Simulation summary

At the PBEsol level, hexagonal TaPdGe [P63mc, hexagonal] shows a softest optical mode frequency at q = 0 (negative if unstable) of 55.11 cm^-1.
According to SG4, MgSc2In [P4/mmm] has a softest optical mode frequency at q = 0 (negative if unstable) of 137.9 cm^-1.
According to HSE06, tetragonal MoFe3Si2 [P4/mmm, tetragonal] (uniaxial [001] strain of +0.8%) has a softest optical mode frequency at q = 0 (negative if unstable) of 144.0 cm^-1.
According to PBEsol, SnPb3C2Ge2 [Pmm2] (-0.8% biaxial strain in the (001) plane) has a softest optical mode frequency at q = 0 (negative if unstable) of 23.67 cm^-1.
At the r2SCAN level, rhombohedral Cd4SnSe2Te3 [R3m, rhombohedral] (same cell size and shape as Pb4SnSe2Te3) shows a softest optical mode frequency at q = 0 (negative if unstable) of -25.82 cm^-1.
At the HSE06 level, orthorhombic Sn2Si2CGe3 [Amm2, orthorhombic] (-4.5% strain along [001], no Poisson relaxation) shows a softest optical mode frequency at q = 0 (negative if unstable) of 45.73 cm^-1.
At the PBEsol level, orthorhombic Na2FeC5N6H4O3 [Pnnm, orthorhombic] (biaxially strained by -3% in the (001) plane) shows a softest optical mode frequency at q = 0 (negative if unstable) of -36.22 cm^-1, a one-third of the trace of the high-frequency dielectric tensor of 2.614 and a directionally averaged long-wavelength refractive index of 1.617. When unstrained Na2FeC5N6H4O3 (orthorhombic, Pnnm) is measured, the refractive index is 1.56 (at 589 nm, least principal value).
According to PET-OMat-S (machine-learned potential), orthorhombic iron monoaluminide [Imma, orthorhombic] has a softest optical mode frequency at q = 0 (negative if unstable) of 159.9 cm^-1.
According to PET-OMat-S (machine-learned potential), tetragonal Ni2Cu2Al [I4/mmm, tetragonal] has a softest optical mode frequency at q = 0 (negative if unstable) of 153.4 cm^-1.
According to HSE06, tetragonal Co2PtPdSi2 [P4mm, tetragonal] (uniaxial [110] strain of +1.5%) has a softest optical mode frequency at q = 0 (negative if unstable) of 97.33 cm^-1.
At the HSE06 level, Ti2NiAl3 [R-3m] (on the lattice of Ti2PdAl3) shows a softest optical mode frequency at q = 0 (negative if unstable) of 105.2 cm^-1.
According to PBEsol, MoSi2-type Ti2Pd [I4/mmm] (-1.5% biaxial strain in the (100) plane) has a softest optical mode frequency at q = 0 (negative if unstable) of 160.0 cm^-1.
According to HSE06, hexagonal ZrCuSn [P63mc, hexagonal] has a softest optical mode frequency at q = 0 (negative if unstable) of 81.55 cm^-1.
According to PET-OMat-S (machine-learned potential), ScNi4Ag [F-43m] has a softest optical mode frequency at q = 0 (negative if unstable) of 120.8 cm^-1.
According to PET-OMat-S (machine-learned potential), orthorhombic Mg3Co2Cu [Cmmm, orthorhombic] has a softest optical mode frequency at q = 0 (negative if unstable) of 69.70 cm^-1.
According to CHGNet 0.3.0 (machine-learned potential), rhombohedral AuAgCl6 [R-3, rhombohedral] (biaxially strained by -1.5% in the (0001) plane) has a softest optical mode frequency at q = 0 (negative if unstable) of -92.93 cm^-1.
At the r2SCAN+D3(BJ) level, monoclinic Sn2PtS4Se2 [C2/m, monoclinic] ((100) in-plane biaxial strain of +1%, no out-of-plane cell relaxation) shows a softest optical mode frequency at q = 0 (negative if unstable) of 57.31 cm^-1.
According to PET-OMat-S (machine-learned potential), tetragonal SrCu2In2 [I4/mmm, tetragonal] has a softest optical mode frequency at q = 0 (negative if unstable) of 73.82 cm^-1.
At the r2SCAN level, cubic Cr6AlGe [Pm-3, cubic] shows a softest optical mode frequency at q = 0 (negative if unstable) of 166.3 cm^-1.
At the PBEsol level, orthorhombic CaNi2Si [Pmmn, orthorhombic] shows a softest optical mode frequency at q = 0 (negative if unstable) of 99.88 cm^-1.
At the r2SCAN level, orthorhombic Hf2ZrPd3Zn6 [Imm2, orthorhombic] shows a softest optical mode frequency at q = 0 (negative if unstable) of 24.68 cm^-1.
At the r2SCAN level, monoclinic Rb2TlInBr4 [P2/m, monoclinic] shows a softest optical mode frequency at q = 0 (negative if unstable) of 16.99 cm^-1, a one-third of the trace of the high-frequency dielectric tensor of 3.308 and a directionally averaged long-wavelength refractive index of 1.819.
According to r2SCAN, KNa2VO4 [I-42m] (at 5 GPa) has a softest optical mode frequency at q = 0 (negative if unstable) of 146.4 cm^-1.
At the HSE06 level, stannite-type Cu2CdSiTe4 (biaxially strained by +1% in the (001) plane) shows a softest optical mode frequency at q = 0 (negative if unstable) of 45.18 cm^-1.